First-principles data

- tetragonal Ba2Zn3GaAl4 [P-4m2]: r²SCAN energy above hull (E_hull) 34 meV per atom, energy of cohesion 2.87 eV/atom, DOS at E_F 0.34 per eV per atom, band value of the electronic specific heat coefficient 8.1 mJ/(mol K²), density ρ 4.80 g/cm3
- V4Mo [R-3m]: r²SCAN energy above hull (E_hull) 6 meV per atom, energy of cohesion 4.93 eV/atom, DOS at E_F 1.25 per eV per atom, band value of the electronic specific heat coefficient 14.75 mJ/(mol K²), density ρ 7.27 g/cm3
- SrMg3TiN4 [Cm]: r²SCAN constant-volume heat capacity at 50 K 18.9 J/(mol K), constant-volume heat capacity at 100 K 59.4 J/(mol K), constant-volume heat capacity at 200 K 128.7 J/(mol K), constant-volume heat capacity at 298 K 167.4 J/(mol K), constant-volume heat capacity at 600 K 207.0 J/(mol K), constant-volume heat capacity at 1000 K 217.8 J/(mol K)
- hexagonal CsMgI3 (cesium magnesium iodide) [P63/mmc]: r2SCAN+rVV10 S_vib at 50 K 70.0 J/(mol K), S_vib at 100 K 135.0 J/(mol K), S_vib at 200 K 213.5 J/(mol K), S_vib at 298 K 262.0 J/(mol K), S_vib at 600 K 348.0 J/(mol K), S_vib at 1000 K 411.5 J/(mol K)